compound; symmetry; system; theory; remark; result
FeBe₄Ge; F4̄3m; same cell size and shape as Be₄FeSi; AM05; -; "G_H 142.4 GPa; Young's modulus (Voigt–Reuss–Hill average) 348.9 GPa; elastic modulus C11 448.3 GPa; elastic modulus C12 92.74 GPa; elastic modulus C44 122.8 GPa; Poisson's ratio (Hill) 0.225"
Ni₂Ir₄W₅Mo; Cm; -; MACE-MPA-0 (machine-learned potential); -; "G_H 89.93 GPa; Young's modulus (Voigt–Reuss–Hill average) 246.0 GPa; maximum zone-centre phonon frequency ω_max of the modelled cell 170.8 cm⁻¹; enthalpy of mixing ΔH_mix from the P6̄m2 end members Mo₃Ir₂Ni and W₃Ir₂Ni -1.369 meV atom⁻¹; Poisson's ratio (Hill) 0.368; longitudinal acoustic velocity (polycrystalline average) 4.869 km/s"
Zn₂Au₂Pd; R3̄m; -; PET-OMat-S (machine-learned potential); -; "G_H 28.22 GPa; Young's modulus (Voigt–Reuss–Hill average) 78.63 GPa; elastic modulus C11 196.6 GPa; elastic modulus C12 114.2 GPa; elastic modulus C13 92.67 GPa; elastic modulus C33 139.3 GPa"
ZnHg₂Cd₃S₆; P3m1; -; DFT-PBEsol; -; "G_H 17.89 GPa; Young's modulus (Voigt–Reuss–Hill average) 49.02 GPa; elastic modulus C11 84.81 GPa; elastic modulus C12 51.53 GPa"
Ga₂CdZnO₅; R3m; (1+1) SL; MACE-MPA-0 (machine-learned potential); -; "G_H 31.38 GPa; Young's modulus (Voigt–Reuss–Hill average) 87.54 GPa; elastic modulus C11 180.7 GPa; elastic modulus C12 133.1 GPa; elastic modulus C13 95.76 GPa; elastic modulus C33 243.1 GPa"
CaBaF₂; R3̄m; -; SOGGA; -; "G_H 18.01 GPa; Young's modulus (Voigt–Reuss–Hill average) 47.20 GPa; elastic modulus C11 66.77 GPa; elastic modulus C12 29.90 GPa; elastic modulus C13 27.32 GPa; elastic modulus C33 70.83 GPa"
Sr₂ZnNBi; P2₁/m; -; DFT-PBEsol; -; "G_H 28.40 GPa; Young's modulus (Voigt–Reuss–Hill average) 70.61 GPa; Poisson's ratio (Hill) 0.243; longitudinal acoustic velocity (polycrystalline average) 3.695 km/s; transverse elastic wave velocity in the polycrystal 2.152 km/s; Θ_D (elastic) 242.7 K"
Fe₅Ge₂Si; Fmmm; -; PET-OMat-S (machine-learned potential); not the ground state; "G_H 86.22 GPa; Young's modulus (Voigt–Reuss–Hill average) 228.7 GPa; maximum zone-centre phonon frequency ω_max of the modelled cell 355.8 cm⁻¹; Poisson's ratio (Hill) 0.326; longitudinal acoustic velocity (polycrystalline average) 6.335 km/s; transverse elastic wave velocity in the polycrystal 3.219 km/s"
ZnGeO₃; R32; -; SevenNet-l3i5 (machine-learned potential); -; "G_H 59.69 GPa; Young's modulus (Voigt–Reuss–Hill average) 161.3 GPa; elastic modulus C11 280.2 GPa; elastic modulus C12 172.9 GPa; elastic modulus C13 103.5 GPa; elastic modulus C33 306.3 GPa"
Ni₆CoFe₃; P2₁/m; -; PET-OMat-S (machine-learned potential); -; "G_H 84.47 GPa; Young's modulus (Voigt–Reuss–Hill average) 217.3 GPa; Poisson's ratio (Hill) 0.286; longitudinal acoustic velocity (polycrystalline average) 5.694 km/s; transverse elastic wave velocity in the polycrystal 3.116 km/s; Θ_D (elastic) 464.5 K"
MoCs₂F₅; P4/mmm; -; PET-OMat-S (machine-learned potential); -; "G_H 9.96 GPa; Young's modulus (Voigt–Reuss–Hill average) 25.53 GPa; Poisson's ratio (Hill) 0.282; longitudinal acoustic velocity (polycrystalline average) 2.919 km/s; transverse elastic wave velocity in the polycrystal 1.609 km/s; Θ_D (elastic) 183.4 K"
PbCaBa₂Te₄; P2/m; -; SevenNet-l3i5 (machine-learned potential); -; "G_H 15.48 GPa; Young's modulus (Voigt–Reuss–Hill average) 39.66 GPa; Poisson's ratio (Hill) 0.281; longitudinal acoustic velocity (polycrystalline average) 3.044 km/s; transverse elastic wave velocity in the polycrystal 1.679 km/s; Θ_D (elastic) 164.2 K"